Computed values

formula; symmetry; theory; result
Cu9 Mg2 Sc1; R-3m; DFT-r2SCAN; "⟨q_Bader⟩(Sc) 1.63 e; ⟨q_Bader⟩(Mg) 1.56 e; ⟨q_Bader⟩(Cu) -0.53 e"
Cs1 I6 La1 Rb2; R3; r2SCAN+rVV10; "⟨q_Bader⟩(Cs) 0.83 e; ⟨q_Bader⟩(Rb) 0.84 e; ⟨q_Bader⟩(La) 1.91 e; ⟨q_Bader⟩(I) -0.74 e"
Cs1 Ga1 Ge1 Se3; Cmcm; r2SCAN+rVV10; "⟨q_Bader⟩(Cs) 0.80 e; ⟨q_Bader⟩(Ga) 1.02 e; ⟨q_Bader⟩(Ge) 0.76 e; ⟨q_Bader⟩(Se) -0.86 e"
Co1 Fe6 Pt12; R-3; DFT-r2SCAN; "⟨q_Bader⟩(Fe) 0.87 e; ⟨q_Bader⟩(Co) 0.71 e; ⟨q_Bader⟩(Pt) -0.49 e"
Ca1 Cu1 La1; I4mm; r2SCAN+rVV10; "⟨q_Bader⟩(Ca) 1.15 e; ⟨q_Bader⟩(La) 0.47 e; ⟨q_Bader⟩(Cu) -1.62 e"
Ca1 In1 Se4 Yb1; Pnma; r2SCAN+rVV10; "⟨q_Bader⟩(Ca) 1.52 e; ⟨q_Bader⟩(Yb) 1.79 e; ⟨q_Bader⟩(In) 1.14 e; ⟨q_Bader⟩(Se) -1.11 e"
GdYO2Br2; P4mm; r2SCAN+rVV10; "⟨q_Bader⟩(Gd) 2.10 e; ⟨q_Bader⟩(Y) 2.19 e; ⟨q_Bader⟩(O) -1.38 e; ⟨q_Bader⟩(Br) -0.77 e"
CaMgAl; Pmmn; DFT-r2SCAN; "⟨q_Bader⟩(Ca) 1.32 e; ⟨q_Bader⟩(Mg) 1.29 e; ⟨q_Bader⟩(Al) -2.61 e"
TlTcHBr6; P1; r2SCAN+rVV10; "⟨q_Bader⟩(Tl) 0.73 e; ⟨q_Bader⟩(Tc) 1.40 e; ⟨q_Bader⟩(H) 0.28 e; ⟨q_Bader⟩(Br) -0.40 e"
SrNiPtGa2; P4/nmm; DFT-r2SCAN; "⟨q_Bader⟩(Sr) 1.41 e; ⟨q_Bader⟩(Ni) -0.48 e; ⟨q_Bader⟩(Pt) -1.43 e; ⟨q_Bader⟩(Ga) 0.25 e"
Ge1 K2 S4 Zn1; I-4; r2SCAN+rVV10; "⟨q_Bader⟩(K) 0.83 e; ⟨q_Bader⟩(Zn) 0.95 e; ⟨q_Bader⟩(Ge) 1.42 e; ⟨q_Bader⟩(S) -1.00 e"
monazite-type calcium selenate; -; DFT-r2SCAN; "⟨q_Bader⟩(Ca) 1.69 e; ⟨q_Bader⟩(Se) 2.98 e; ⟨q_Bader⟩(O) -1.17 e"
Be1 H4 K1 Li1; P21/m; DFT-r2SCAN; "⟨q_Bader⟩(K) 0.82 e; ⟨q_Bader⟩(Li) 0.90 e; ⟨q_Bader⟩(Be) 1.61 e; ⟨q_Bader⟩(H) -0.83 e"
Ca1 Ce2 K3 S6; C2/m; r2SCAN+rVV10; "⟨q_Bader⟩(K) 0.81 e; ⟨q_Bader⟩(Ca) 1.53 e; ⟨q_Bader⟩(Ce) 1.96 e; ⟨q_Bader⟩(S) -1.31 e"
Au5 Bi2; C2/m; DFT-r2SCAN; "⟨q_Bader⟩(Au) -0.26 e; ⟨q_Bader⟩(Bi) 0.65 e"
Au1 Ca6 Pd5; Immm; DFT-r2SCAN; "⟨q_Bader⟩(Ca) 1.34 e; ⟨q_Bader⟩(Pd) -1.35 e; ⟨q_Bader⟩(Au) -1.33 e"